DFT results

Calculations on AuHgSn8 [C222] with PBE yield a volume of the conventional unit cell (20 atoms) of 545.6 Å³.